{"formula": "H6I2N2Sr", "sg": "C2/m", "xc": "r²SCAN+rVV10", "effective hole mass 19° away from the [101] direction [m₀]": 0.93, "m*_h,b [m₀]": 4.6, "effective hole mass 24° away from the [10−1] direction [m₀]": 14}
{"formula": "Ag2RhS6V2", "sg": "P-1", "xc": "r2SCAN", "effective hole mass at 16 degrees from the direction perpendicular to the a–c plane [m₀]": 3.9, "effective hole mass 15° away from the [10−1] direction [m₀]": 8.1, "effective hole mass 11° away from the [101] direction [m₀]": 24}
{"formula": "AsBrO8P2", "sg": "C2/m", "xc": "r2SCAN", "effective hole mass 19° away from the [101] direction [m₀]": 3.1, "m*_h,b [m₀]": 3.9, "effective hole mass 14° away from the [10−1] direction [m₀]": 19}
{"formula": "CuP3Sr2Zn2", "sg": "P6_3/mmc", "xc": "r2SCAN", "m* of holes parallel to the (001) plane [m₀]": 0.26, "hole eff. mass (c direction) [m₀]": 4.0}
{"formula": "Mg3Si2O5(OH)4", "sg": "P31m", "xc": "r²SCAN+rVV10", "m* of holes parallel to the (001) plane [m₀]": 2.8}
{"formula": "C16H22La2O14P4", "sg": "P-1", "xc": "r²SCAN+rVV10", "effective mass of holes in the [110] direction [m₀]": 2.8, "hole effective mass at 11° from the normal to the ab plane [m₀]": 44}
{"formula": "IInO8Sc2", "sg": "Cmmm", "xc": "r2SCAN", "m*_h,b [m₀]": 1.9, "a-axis hole effective mass [m₀]": 1.9, "hole eff. mass (c direction) [m₀]": 2.3}
{"formula": "Br8CsLaZn2", "sg": "R-3", "xc": "r²SCAN+rVV10", "m* of holes parallel to the (001) plane [m₀]": 4.1}
{"formula": "K2ZnZr2F12·6H2O", "sg": "P21/c", "xc": "r2SCAN", "a-axis hole effective mass [m₀]": 5.8}
{"formula": "AsCl6CuTl", "sg": "C2", "xc": "r²SCAN+rVV10", "m_h* (4° from c) [m₀]": 1.2, "m*_h,b [m₀]": 2.7, "hole effective mass m_h* at 4° from the (100) normal [m₀]": 2.8}
{"formula": "Cs3F9SrZn2", "sg": "P-3m1", "xc": "r2SCAN", "m* of holes parallel to the (001) plane [m₀]": 2.8, "hole eff. mass (c direction) [m₀]": 3.0}
{"formula": "Br4MnSr", "sg": "Cccm", "xc": "r²SCAN+U+rVV10", "hole eff. mass (c direction) [m₀]": 0.55}
{"formula": "Cl8HgMn2Pb", "sg": "P2/m", "xc": "r²SCAN+U+rVV10", "effective hole mass 4° away from the [10−1] direction [m₀]": 1.3, "m*_h,b [m₀]": 2.9, "effective hole mass 7° away from the [101] direction [m₀]": 5.1}
{"formula": "InO4Ta", "sg": "Cmmm", "xc": "r2SCAN", "a-axis hole effective mass [m₀]": 1.9, "hole eff. mass (c direction) [m₀]": 2.0, "m*_h,b [m₀]": 2.3}
{"formula": "AgHg3SbO6", "sg": "R-3c", "xc": "r2SCAN", "m* of holes parallel to the (001) plane [m₀]": 6.8, "hole eff. mass (c direction) [m₀]": 1.1}
{"formula": "ordered Ba0.25Ca0.75S", "sg": "P6_3/mmc", "xc": "r²SCAN+rVV10", "m* of holes parallel to the (001) plane [m₀]": 1.1, "hole eff. mass (c direction) [m₀]": 0.34}